{"compound": "1T-ZrS2", "method": "r2SCAN", "volume [Å³/atom]": 24}
{"compound": "Pb3ZrHf2O9", "space_group": "P4/mmm, tetragonal", "method": "PBEsol", "remark": "doubtful", "hole mass (harmonic mean over directions) [m_e]": 1.651}